Crystal, Symmetry, Method, Result
Ca2La3Pb3I, P63/mcm, GGA-PBE, unit cell volume (Z = 2) 596.3 Å³; volume per atom 33.13 Å³
Sb2Ga2S5Se, "C2, monoclinic", PET-OMat-S+D3(BJ) (machine-learned potential), unit cell volume 489.3 Å³; number of atoms in the cell 20; volume per atom 24.46 Å³
SrMgSe2 (strontium magnesium selenide), "P4/mmm, tetragonal", r²SCAN+rVV10, unit cell volume 104.4 Å³; number of atoms in the cell 4; volume per atom 26.10 Å³
La4NiAl intermetallic, "P2_1/m, monoclinic", r²SCAN, unit cell volume (Z = 2) 348.0 Å³
Rb3CePa2Te6, C2/m, r²SCAN+rVV10, unit cell volume (Z = 2) 921.4 Å³
Y2SnC (yttrium tin carbide), "P6_3/mmc, hexagonal", r²SCAN, unit cell volume (Z = 2) 180.0 Å³; volume per atom 22.50 Å³
Hf5N4Te4, "P2/m, monoclinic", GGA-PBEsol, unit cell volume (Z = 1) 246.9 Å³
TiTaNbN3 (titanium tantalum niobium nitride), "I4mm, tetragonal", GGA-PBEsol, unit cell volume (12 atoms) 121.7 Å³
Al3InPAsSb2, "Amm2, orthorhombic", GGA-PBEsol, unit cell volume (16 atoms) 424.0 Å³
MgLaAu2Zn2 intermetallic, "P-3m1, trigonal", PET-MAD-S 1.6 (machine-learned potential), unit cell volume 122.1 Å³; number of atoms in the cell 6
S, C2/m, optB88-vdW, unit cell volume 111.3 Å³; number of atoms in the cell 6; volume per atom 18.55 Å³
AgLi2N (silver lithium nitride), "P4/mmm, tetragonal", PBE+D3(BJ), unit cell volume 61.12 Å³; number of atoms in the cell 4
In2Ga3N5 (indium gallium nitride), "Imm2, orthorhombic", r²SCAN0, unit cell volume 253.5 Å³; number of formula units Z 2; volume per atom 12.68 Å³
Cu4PtNi intermetallic, "Pm, monoclinic", MACE-MPA-0 (machine-learned potential), unit cell volume 150.2 Å³; number of atoms in the cell 12
BaIrGe, P4/nmm, PET-MAD-S 1.6 (machine-learned potential), unit cell volume (6 atoms) 176.0 Å³
Co2MnSn, Fm-3m, PBE0, unit cell volume (Z = 4) 233.1 Å³